When C$_{8}$H$_{6}$I$_{4}$ [P$\bar{1}$] is calculated with r2SCAN+D3(BJ), the unit cell volume is 303.0 Å³ and the number of atoms in the cell is 18.
We ran r2SCAN on PtGaAlO$_{5}$ [P6$_{3}$mc] and found that its conventional cell volume is 173.3 Å³ and its number of formula units Z is 2.
We ran PBEsol on In$_{5}$GaN$_{4}$As$_{2}$ [P1] and found that its unit-cell volume is 216.4 Å³, its number of formula units Z is 1 and its volume per atom is 18.03 Å³.
When matlockite-type BaFCl is calculated with PBEsol, the unit-cell volume (Z = 2) is 135.9 Å³ and the volume per atom is 22.66 Å³.
When NiAgCu$_{6}$ [P2/m] is calculated with r2SCAN, the unit cell volume (8 atoms) is 96.58 Å³.
When zabuyelite (Li2CO3) [C2/c] is calculated with LAK, the unit-cell volume is 230.6 Å³ and the number of formula units Z is 4.
When AgGe [Cmcm] is calculated with PET-OMAD-S (machine-learned potential), the volume of the conventional unit cell is 140.6 Å³ and the number of atoms in the cell is 8.
We ran r2SCAN on SnGeSi$_{2}$O$_{8}$ [C2] and found that its unit-cell volume (24 atoms) is 362.2 Å³.